Calculated properties

At the r2SCAN meta-GGA level, rhombohedral Ca3LiO6Pt (R-3c, No. 167) shows a density of states at the Fermi level of 0.38 per eV per atom.
At the r2SCAN+rVV10 level, rhombohedral As3La8NSe4 (R-3m, No. 166) shows a density of states at the Fermi level of 0.37 per eV per atom.
According to r2SCAN meta-GGA, rhombohedral MoTa7 (R-3m, No. 166) has a density of states at the Fermi level of 1.06 per eV per atom.
According to r2SCAN meta-GGA, cubic Mn11Si5 (Pm-3m, No. 221) has a density of states at the Fermi level of 0.54 per eV per atom.
According to r2SCAN meta-GGA, TiPdSb (Pnma) has a density of states at the Fermi level of 0.39 per eV per atom.
At the r2SCAN meta-GGA level, cubic Ga3Zn (Pm-3m, No. 221) shows a density of states at the Fermi level of 0.30 per eV per atom.
According to r2SCAN meta-GGA, tetragonal Al3MgSc12 (P4/mmm, No. 123) has a density of states at the Fermi level of 0.85 per eV per atom.
According to r2SCAN meta-GGA, monoclinic Hf2Mn3Si (C2/m, No. 12) has a density of states at the Fermi level of 0.67 per eV per atom.
According to r2SCAN meta-GGA, MnCuAu2 (P4/mmm) has a density of states at the Fermi level of 0.31 per eV per atom.
At the r2SCAN+rVV10 level, monoclinic Bi9Sb (Cm, No. 8) shows a density of states at the Fermi level of 0.062 per eV per atom.
At the r2SCAN meta-GGA level, tetragonal PdSnTi2 (I4/mmm, No. 139) shows a density of states at the Fermi level of 0.68 per eV per atom.
At the r2SCAN+rVV10 level, rhombohedral SeY3 (R-3m, No. 166) shows a density of states at the Fermi level of 0.70 per eV per atom.
At the r2SCAN+rVV10 level, tetragonal Ba2PSb2Sc2 (I4/mmm, No. 139) shows a density of states at the Fermi level of 0.81 per eV per atom.
According to r2SCAN meta-GGA, monoclinic CoFeP6 (C2/m, No. 12) has a density of states at the Fermi level of 0.052 per eV per atom.
According to r2SCAN+rVV10, monoclinic Pt2Se3Ta (P21/m, No. 11) has a density of states at the Fermi level of 0.35 per eV per atom.
According to r2SCAN meta-GGA, tetragonal NbSn4Ta (I4/mcm, No. 140) has a density of states at the Fermi level of 0.43 per eV per atom.